Simulation summary

When Mg2SnSiP4 in P1 is calculated with r2SCAN+rVV10, the unit cell volume (24 atoms) is 546.2 Å³ and the volume per atom is 22.76 Å³.
When CuAg3In4Te8 in Cm is calculated with GGA-PBEsol, the unit cell volume is 1033 Å³ and the number of formula units Z is 2.
We ran MACE-MPA-0 (machine-learned potential) on Fe2Si5 in P4/mmm and found that its unit cell volume (Z = 2) is 185.9 Å³ and its volume per atom is 13.28 Å³.
When La2Ni5Pt5 in Pmmm is calculated with r²SCAN, the unit cell volume (Z = 1) is 196.1 Å³.
When Sr2Ca2Fe4Ge3 in Cmcm is calculated with GGA-PBE, the unit cell volume is 952.6 Å³ and the number of formula units Z is 4.
When K2PtCl6-type rubidium hexachlorotitanate(IV) is calculated with PET-OMAD-S (machine-learned potential), the unit cell volume is 971.6 Å³, the number of atoms in the cell is 36 and the volume per atom is 26.99 Å³.
We ran GGA-PBEsol on Na2La2SSe3 in P3m1 and found that its unit cell volume is 220.3 Å³ and its number of atoms in the cell is 8.
When TlAuSe in P4/nmm is calculated with rev-vdW-DF2, the unit cell volume is 147.6 Å³ and the number of atoms in the cell is 6.